{"formula": "CrGaS3", "sg": "#12", "xc": "GGA-PBE", "unit cell volume (20 atoms) [Å³]": 379.2}
{"formula": "Sc2Co3Al", "sg": "P63/mmc", "xc": "r²SCAN", "unit cell volume [Å³]": 166.7, "number of formula units Z": 2}
{"formula": "La6P2Se3S", "sg": "#5", "xc": "r²SCAN", "unit cell volume (24 atoms) [Å³]": 666.6}
{"formula": "Sn6Mn6Er", "sg": "#191", "xc": "r²SCAN", "unit cell volume (13 atoms) [Å³]": 249.2, "volume per atom [Å³]": 19.17}
{"formula": "Y3Au2In", "sg": "P4/mmm", "xc": "r²SCAN", "unit cell volume [Å³]": 145.6, "number of atoms in the cell": 6}
{"formula": "B1 ZrC", "xc": "r²SCAN", "unit cell volume [Å³]": 104.6, "number of atoms in the cell": 8}
{"formula": "Cd2CaP2", "sg": "#164", "xc": "r²SCAN", "unit cell volume (Z = 1) [Å³]": 112.3}
{"formula": "NiHfSi3", "sg": "#65", "xc": "r2SCAN+rVV10+SOC", "unit cell volume (20 atoms) [Å³]": 291.8, "volume per atom [Å³]": 14.59}
{"formula": "CdCsH3", "sg": "#62", "xc": "r²SCAN", "unit cell volume [Å³]": 448.6, "number of atoms in the cell": 20}
{"formula": "PbCl2", "sg": "#225", "xc": "LDA", "unit cell volume [Å³]": 323.1, "number of formula units Z": 4}
{"formula": "PtGeSi", "sg": "#129", "xc": "optB86b-vdW", "unit cell volume (Z = 2) [Å³]": 104.9, "volume per atom [Å³]": 17.48}
{"formula": "Mg3SiGe2N6", "sg": "#159", "xc": "GGA-PBEsol", "unit cell volume [Å³]": 278.1, "number of atoms in the cell": 24, "volume per atom [Å³]": 11.59}
{"formula": "CdCl2-type MgCl2", "xc": "r2SCAN+D3(BJ)", "unit cell volume (hexagonal axes, Z = 3) [Å³]": 196.4}
{"formula": "InHf2C", "sg": "#160", "xc": "GGA-PBEsol", "unit cell volume (hexagonal axes) [Å³]": 206.8, "number of formula units Z": 3, "volume per atom [Å³]": 17.23}
{"formula": "Bi4O4TeSe", "sg": "#65", "xc": "GGA-PBEsol", "unit cell volume (20 atoms) [Å³]": 382.2, "volume per atom [Å³]": 19.11}
{"formula": "Hf2AlC MAX phase", "sg": "P63/mmc", "xc": "GGA-PBEsol", "unit cell volume [Å³]": 130.3, "number of atoms in the cell": 8}
{"formula": "Mn4Ni3Co", "sg": "#229", "xc": "r²SCAN", "unit cell volume [Å³]": 196.0, "number of atoms in the cell": 16}
{"formula": "ZrMgCSe", "sg": "#156", "xc": "GGA-PBEsol", "unit cell volume [Å³]": 85.91, "number of formula units Z": 1, "volume per atom [Å³]": 21.48}
{"formula": "Al3InP3Sb", "sg": "#25", "xc": "MS2", "unit cell volume [Å³]": 189.6, "number of atoms in the cell": 8}
{"formula": "Au2K", "sg": "#191", "xc": "PET-MAD-S 1.6 (machine-learned potential)", "unit cell volume [Å³]": 85.52, "number of atoms in the cell": 3}
{"formula": "GeC", "sg": "R-3m", "xc": "GGA-PBEsol", "unit cell volume (hexagonal axes, Z = 6) [Å³]": 147.1}
{"formula": "LuCoNiAs2", "sg": "P4/nmm", "xc": "SOGGA", "unit cell volume [Å³]": 148.0, "number of formula units Z": 2}
{"formula": "xenotime HoPO4", "xc": "revPBE+D3", "unit cell volume [Å³]": 285.6, "number of atoms in the cell": 24}
{"formula": "Mo2ZrO8", "sg": "#164", "xc": "HSE06+D3(BJ)", "unit cell volume [Å³]": 169.7, "number of atoms in the cell": 11}
{"formula": "AlInPSb", "sg": "#160", "xc": "r2SCAN+rVV10", "unit cell volume (hexagonal axes, 24 atoms) [Å³]": 649.0}
{"formula": "SnSi2O5", "sg": "#141", "xc": "r2SCAN+rVV10", "unit cell volume [Å³]": 401.3, "number of atoms in the cell": 32, "volume per atom [Å³]": 12.54}
{"formula": "Li2WO4", "sg": "Fd-3m", "xc": "PET-OMat-S (machine-learned potential)", "unit cell volume (56 atoms) [Å³]": 631.5}
{"formula": "TiNb2Si2", "sg": "P4/mbm", "xc": "r²SCAN", "unit cell volume (10 atoms) [Å³]": 155.3}
{"formula": "zinc-blende GaN", "sg": "#216", "xc": "PET-OMAD-S (machine-learned potential)", "unit cell volume (Z = 4) [Å³]": 91.07, "volume per atom [Å³]": 11.38}
{"formula": "NiFeB2", "sg": "#26", "xc": "PET-MAD-S 1.6 (machine-learned potential)", "unit cell volume (8 atoms) [Å³]": 62.01}
{"formula": "LaSrO2Br", "sg": "#65", "xc": "r2SCAN+D3", "unit cell volume (Z = 4) [Å³]": 446.8, "volume per atom [Å³]": 22.34}
{"formula": "Ti", "sg": "P6/mmm", "xc": "PET-OMat-S (machine-learned potential)", "unit cell volume (3 atoms) [Å³]": 51.43}